compound & space group & system & theory & remark & result \\
\hline
CTa2 & - & (11-20) film, about 8 Å thick, with Cr for the outermost Ta & PBEsol & - & density of states within about 0.2 eV of the Fermi level 0.667 states/eV per atom; spin polarisation near the Fermi level -0.29 %; largest spin moment on one atom 1.499 μB \\
LaCoSn & C2/m & - & r2SCAN & - & elastic constant (C44) 45.6 GPa; elastic constant (C55) 19.5 GPa; elastic constant (C66) 43.7 GPa; elastic constant (C15) -1.4 GPa; elastic constant (C25) 8.4 GPa; elastic constant (C35) -13.4 GPa \\
Ag2HgGeTe2Se2 & C2 & (100) surface, ending in Ag over Te, from the bulk band edges & r²SCAN+rVV10 & - & surface ionization energy 4.91 eV \\
BaYPd4In2 & P-6m2, hexagonal & - & r2SCAN & - & states at the Fermi level per eV per atom of its element (Ba 5d) 0.53; states at the Fermi level per eV per atom of its element (Y 4d) 0.62; states at the Fermi level per eV per atom of its element (Pd 4d) 0.17; states at the Fermi level per eV per atom of its element (In 5s) 0.050; states at the Fermi level per eV per atom of its element (In 5p) 0.66 \\
Ra3CdSi2O8 & P-3m1 & - & r2SCAN & - & nearest neighbours (Si–O) 1.60 Å; nearest neighbours (Cd–O) 2.32 Å; nearest neighbours (Ra–O) 2.59 Å \\
Ga2Al4O8(O2) & Pnnm, orthorhombic & - & r2SCAN & - & mean Bader charge (Ga) 1.97 e; mean Bader charge (Al) 2.58 e; mean Bader charge (O) -1.43 e \\
SiO2 & Ima2, orthorhombic & - & r²SCAN shifted to the HSE06 gap & - & onset of direct absorption at 1 per μm 9.12 eV; calculated onset above band gap 1.67 eV; onset of direct absorption at 10 per μm 9.53 eV; direct absorption at 589 nm 0.00 per μm; efficiency of an ideal solar cell 0.5 μm thick by direct absorption 0.0 % \\
SrCa2Ni2 & C2/c, monoclinic & - & r2SCAN & - & mean Bader basin volume (Sr) 24.0 Å³; mean Bader basin volume (Ca) 23.0 Å³; mean Bader basin volume (Ni) 34.9 Å³ \\
Rb2H2Cl3F & Fmm2, orthorhombic & - & r2SCAN & - & hole mass (along b) 0.65 m_e; hole mass (along c) 7.8 m_e; hole mass (along a) 16 m_e \\
thortveitite (Sc2Si2O7) & - & - & r2SCAN & - & electronic permittivity by r2SCAN 3.33 \\
Ga2BiSbO8 & Cmmm, orthorhombic & - & HSE06 & - & energy of formation -1.40 eV per atom \\
C12H20Cl2PdS2 & P-1, triclinic & - & r²SCAN+rVV10 & - & electrons per atom (filled shells, Cl 3p) 5.5; band centre from the valence band top (filled shells, Cl 3p) -1.81 eV \\
TlPbNdBr6 & P-31c & - & r²SCAN+rVV10 & - & nearest neighbours (Nd–Br) 2.90 Å; nearest neighbours (Pb–Br) 3.02 Å; nearest neighbours (Tl–Br) 3.27 Å \\
Ni5Sb & Cmme & - & r2SCAN & - & states at Fermi level with spin-orbit coupling 1.10 per eV per atom \\
Cr7Se8 & C2/m, monoclinic & - & r2SCAN & - & interband ε2 (0.5 eV) 50; interband ε2 (0.75 eV) 24; interband ε2 (1 eV) 15; interband ε2 (1.25 eV) 11; interband ε2 (1.5 eV) 8.1; interband ε2 (2 eV) 4.7 \\
Ti4SiC2 & Cmcm, orthorhombic & - & r2SCAN & - & interband ε2 (3 eV) 17; interband ε2 (5 eV) 11 \\
Zr2MnAg & P4/mmm & - & r2SCAN & - & elastic constant (C11) 154 GPa; elastic constant (C12) 41.5 GPa; elastic constant (C13) 84.0 GPa; elastic constant (C33) 128 GPa; elastic constant (C44) 63.0 GPa; elastic constant (C66) 31.7 GPa \\
a-In–Ge–As–Se (9 at.% In, 10 at.% Ge, 29 at.% As and 52 at.% Se) & - & - & r²SCAN+rVV10 & a learned potential made the glass & electronic dielectric constant 8.86; static dielectric constant 15.7 \\
CrCuTe4 & P2/m, monoclinic & -1.5% biaxial strain in the (100) plane & MACE-MPA-0 (machine-learned potential) & - & lowest optical phonon at the zone centre (negative if imaginary) 47.28 cm⁻¹ \\
HgO & I4/mmm & - & r2SCAN & - & reflectance (450 nm) 26 %; reflectance (550 nm) 29 %; reflectance (633 nm) 29 %; reflectance (650 nm) 29 % \\
CsTlAgBr6 & C2, monoclinic & - & HSE06 & - & sizes of the largest moments within atomic spheres (Ag) 0.33 μB; sizes of the largest moments within atomic spheres (Br) 0.13 μB \\
Sc2TaRu3 & Cmmm & (010) surface, ending in Sc over Ru & r2SCAN & - & work function 3.95 eV \\
C10H14F6N2O4V2 & P-1, triclinic & - & r²SCAN+rVV10 & - & nearest neighbours (V–F) 1.89 Å \\
Ru2P/InAlP2(110) Schottky contact & - & - & r²SCAN with HSE06 band edges & this method failed its lab check & electron barrier 0.77 eV; hole barrier 1.46 eV \\
Ca5P3 & Pnma, orthorhombic & - & r²SCAN+rVV10 & - & electrons per atom (filled shells, P 3p) 4.9; band centre from the valence band top (filled shells, P 3p) -2.39 eV \\
TlFeTc2O8 & P-1, triclinic & - & r2SCAN & - & mean spins with what they induce (Fe) 2.99 μB \\
Cd4TeSe3 & P-43m, cubic & (100) facet, terminated by a half-occupied layer of Cd over 2 Se and, on the other side, terminated by a half-occupied layer of Cd over TeSe & r²SCAN+rVV10 & - & mean surface energy 0.52 J/m²; mean tensile surface stress averaged over directions 0.1 N/m \\
IrAsSe & Pbca, orthorhombic & - & r2SCAN & - & nearest neighbours (Ir–As) 2.43 Å; nearest neighbours (As–Se) 2.46 Å \\
La3Zn2Al3 & Cmcm, orthorhombic & - & r2SCAN & - & energy of formation -0.46 eV per atom \\
Ba2GaSbS5 & Cmc2_1, orthorhombic & - & r²SCAN+rVV10 & - & gap slope with pressure -35.5 meV/GPa; calculated gap slope with log volume 1.66 eV; calculated least direct gap slope with log volume 0.66 eV; hydrostatic bulk modulus 46.6 GPa \\
Sb2Se2S & R-3m, rhombohedral & CB electrons & r²SCAN + SOC & The undoped crystal's own electrons and holes change the coefficient by 10 μV/K or more up to 10¹⁸ per cm³ at 300 K, up to 10¹⁹ at 600 K and up to 10¹⁹ at 900 K, and the second set's often at heavier doping and lower temperature too. Those values, of which some even have their sign reversed, hang on the gap, and on giving electrons and holes the same relaxation time. r2SCAN usually makes a gap too narrow. HSE06 gives these bands a gap of 0.18 eV & Seebeck coefficient at 300 K (doping 1e+18 per cm³) -162 μV/K; Seebeck coefficient at 300 K (doping 1e+19 per cm³) -94 μV/K; Seebeck coefficient at 300 K (doping 1e+20 per cm³) -50 μV/K \\
Tl3NpBr6 & P2_1/c, monoclinic & - & r²SCAN+U & - & mean Bader basin volume (Tl) 33.7 Å³; mean Bader basin volume (Np) 22.1 Å³; mean Bader basin volume (Br) 41.2 Å³ \\